First-principles data

We ran hybrid DFT (HSE06) on orthorhombic AlBa₂BiS₅ (Cmc2₁) and found that its computed smallest valence-to-conduction band separation at the same k-point is 2.97 eV, its computed E_g (with SOC) is 2.28 eV and its computed min. direct gap (incl. SOC) is 2.47 eV.